{"formula": "NiPtF6", "sg": "R-3", "xc": "harmonic phonons (r²SCAN, with PBEsol+U's Born charges)", "ratio of the lowest phonon gap's upper edge to its lower (1 if there is no gap) by r2SCAN": 1.4, "zero-point energy by r2SCAN [meV per atom]": 58.2, "vibrational entropy at 298 K by r2SCAN [J/(mol K)]": 176.0, "harmonic heat capacity at 298 K by r2SCAN [J/(mol K)]": 160.8}
{"formula": "La4 Pt1 S2 Se1", "sg": "No. 10", "xc": "r²SCAN+rVV10", "energy above hull [meV/atom]": 48, "cohesive energy [eV/atom]": 6.05, "states at Fermi level [per eV per atom]": 0.58, "unenhanced Sommerfeld coefficient [mJ/(mol K²)]": 10.96, "density [g/cm³]": 6.95, "formation energy with spin-orbit coupling [eV/atom]": -2.054}
{"formula": "Rh1 Ta6 W5", "sg": "No. 71", "xc": "r²SCAN", "energy above hull [meV/atom]": 6, "cohesive energy [eV/atom]": 7.95, "states at Fermi level [per eV per atom]": 0.45, "unenhanced Sommerfeld coefficient [mJ/(mol K²)]": 12.7, "density [g/cm³]": 17.52, "formation energy with spin-orbit coupling [eV/atom]": -0.192}
{"formula": "Tl3Mn2CrSe6", "sg": "C2/m", "xc": "r²SCAN", "energy above hull [meV/atom]": 12, "cohesive energy [eV/atom]": 3.30, "states at Fermi level [per eV per atom]": 0.37, "unenhanced Sommerfeld coefficient [mJ/(mol K²)]": 10.4, "density [g/cm³]": 7.27, "formation energy with spin-orbit coupling [eV/atom]": -0.653}
{"formula": "As4 Hf2 Ni3 Pd1 Ti1", "sg": "No. 6", "xc": "r²SCAN", "energy above hull [meV/atom]": 16, "cohesive energy [eV/atom]": 5.05, "states at Fermi level [per eV per atom]": 0.13, "unenhanced Sommerfeld coefficient [mJ/(mol K²)]": 3.4, "density [g/cm³]": 9.43, "formation energy with spin-orbit coupling [eV/atom]": -0.784}
{"formula": "Al1 In1 Y1", "sg": "No. 187", "xc": "r²SCAN", "energy above hull [meV/atom]": 56, "cohesive energy [eV/atom]": 3.90, "states at Fermi level [per eV per atom]": 0.38, "unenhanced Sommerfeld coefficient [mJ/(mol K²)]": 2.70, "density [g/cm³]": 5.56}
{"formula": "MgFeRu4Ga2", "sg": "P4/mmm", "xc": "r²SCAN", "energy above hull [meV/atom]": 45, "cohesive energy [eV/atom]": 4.84, "states at Fermi level [per eV per atom]": 0.78, "unenhanced Sommerfeld coefficient [mJ/(mol K²)]": 14.80, "density [g/cm³]": 9.56}
{"formula": "a-AsSbTe (atomic ratio As:Sb:Te = 22:39:39)", "xc": "r²SCAN+rVV10", "remark": "a learned potential made the glass", "vibrational entropy at 300 K [k_B per atom]": 5.75, "zero-point energy [meV/atom]": 19.3}
{"formula": "Fe3 Y2", "sg": "No. 64", "xc": "r²SCAN", "energy above hull [meV/atom]": 110, "cohesive energy [eV/atom]": 4.35, "states at Fermi level [per eV per atom]": 0.72, "unenhanced Sommerfeld coefficient [mJ/(mol K²)]": 8.50, "density [g/cm³]": 6.02}
{"formula": "N4 Na1 Si6", "sg": "No. 9", "xc": "a learned potential, harmonic, at constant volume, without any electrons' part, on a structure that the potential relaxed and DFT didn't", "harmonic heat capacity at 298 K by a learned potential [J/(mol K)]": 177}
{"formula": "C8H4MnO4", "sg": "P2/c", "xc": "r²SCAN+rVV10", "isochoric heat capacity (50 K) [J/(mol K)]": 34, "isochoric heat capacity (100 K) [J/(mol K)]": 78, "isochoric heat capacity (200 K) [J/(mol K)]": 138, "isochoric heat capacity (298 K) [J/(mol K)]": 185, "isochoric heat capacity (600 K) [J/(mol K)]": 291, "isochoric heat capacity (1000 K) [J/(mol K)]": 352}
{"formula": "Cd2 Hg1 Te4 Zn1", "sg": "No. 115", "xc": "GGA-PBEsol", "lowest optical phonon at the zone centre (negative if imaginary) [cm⁻¹]": 22.39, "mean linear thermal expansion coefficient at 300 K [10⁻⁶/K]": 6.084, "mean Grüneisen parameter at 300 K": 0.642, "heat capacity at constant pressure at 300 K [J/(mol K)]": 195.28, "entropy at 298.15 K [J/(mol K)]": 378.88}
{"formula": "As1 Mn1 Pd1", "sg": "No. 62", "xc": "r²SCAN", "energy above hull [meV/atom]": 30, "cohesive energy [eV/atom]": 3.83, "states at Fermi level [per eV per atom]": 0.25, "unenhanced Sommerfeld coefficient [mJ/(mol K²)]": 1.80, "density [g/cm³]": 8.16}
{"formula": "B2 Co2 Ta1", "sg": "No. 139", "xc": "PBEsol, harmonic", "ratio of the lowest phonon gap's upper edge to its lower (1 if there is no gap) by PBEsol": 1.13, "zero-point energy by PBEsol [meV per atom]": 66.7, "vibrational entropy at 298 K by PBEsol [J/(mol K)]": 94.5, "harmonic heat capacity per volume at 298 K by PBEsol [MJ/(m³·K)]": 3.36}
{"formula": "Al7 Ca3 Pd4", "sg": "No. 12", "xc": "r²SCAN", "energy above hull [meV/atom]": 52, "cohesive energy [eV/atom]": 4.11, "states at Fermi level [per eV per atom]": 0.34, "unenhanced Sommerfeld coefficient [mJ/(mol K²)]": 11.3, "density [g/cm³]": 4.67}
{"formula": "Mg5 Zr1", "sg": "No. 12", "xc": "r²SCAN", "energy above hull [meV/atom]": 42, "cohesive energy [eV/atom]": 2.34, "states at Fermi level [per eV per atom]": 0.47, "unenhanced Sommerfeld coefficient [mJ/(mol K²)]": 6.66, "density [g/cm³]": 2.63}